1. ThCu<sub>6</sub>Si<sub>2</sub> (P4/mmm): r2SCAN meta-GGA net magnetic moment 0.00 μB per formula unit
2. AgSn4Se5 (I4/m): r2SCAN+rVV10 net magnetic moment 0.00 μB per formula unit
3. Sn11As4 (F-43m): r2SCAN+rVV10 net magnetic moment 0.00 μB per formula unit
4. Fe<sub>3</sub>NiB<sub>2</sub> (Cmcm): DFT-LDA (remark: another spin order may be lower) net magnetic moment 6.24 μB per formula unit
5. Ba<sub>2</sub>PdNiF<sub>9</sub> (P2<sub>1</sub>): r2SCAN meta-GGA net magnetic moment 0.00 μB per formula unit
6. BeAlAsPo (R3m): r2SCAN+rVV10 net magnetic moment 0.00 μB per formula unit
7. Be<sub>2</sub>CON<sub>2</sub> (Cmc2<sub>1</sub>): r2SCAN+rVV10 net magnetic moment 0.00 μB per formula unit
8. Sc<sub>2</sub>TiO<sub>5</sub> (Pnma): r2SCAN meta-GGA net magnetic moment 0.00 μB per formula unit
9. Nb<sub>2</sub>Co<sub>4</sub>Al<sub>3</sub> (P-3m1): HSE06 hybrid DFT (remark: another spin order may be lower) net magnetic moment 6.88 μB per formula unit
10. HfPt<sub>6</sub>Ag (R3m): r2SCAN meta-GGA net magnetic moment 0.00 μB per formula unit
11. Nb2MnFe5B2 (P4/mbm): r2SCAN meta-GGA net magnetic moment 0.00 μB per formula unit
12. MnAg<sub>2</sub> (C2/m): BLYP net magnetic moment 0.00 μB per formula unit
13. CsNaMn<sub>4</sub>P<sub>4</sub> (P-3m1): r2SCAN meta-GGA net magnetic moment 0.00 μB per formula unit
14. BiZnHf2Ti3NbO16 (P-1): r2SCAN+rVV10 net magnetic moment 0.00 μB per formula unit
15. Co<sub>2</sub>OS (P3m1): GGA-PBEsol (remark: another spin order may be lower) net magnetic moment 1.79 μB per formula unit
16. LiPdBe (P4/nmm): GGA-PBEsol net magnetic moment 0.00 μB per formula unit